Crystal & Space group & Functional & Remark & Result \\
\hline
glassy SiN:H (69 at.% Si, 11 at.% N and 20 at.% H, 2.355 g/cm3) & - & r2SCAN+rVV10 & a learned potential made the glass & harmonic c_V at 500 K 0.959 kJ/(kg K); harmonic c_V at 600 K 1.00 kJ/(kg K) \\
KLaO3Pd (001) surface & C2/m & DFT-r2SCAN & - & surface ionization energy 2.45 eV \\
Sc3BiTe2 & I4/mmm & PET-OMAD-S (machine-learned potential) & - & V/N 24.9 Å^3/atom \\
AgCs2I3 & Pnma & r2SCAN and r2SCAN+rVV10 & - & highest LO frequency of the IR-active modes 120 1/cm \\